Calculated properties

RuLiK$_{2}$H$_{6}$ in #164
functional: DFT-r2SCAN
mass that the first step gives off as H2: 1.31 %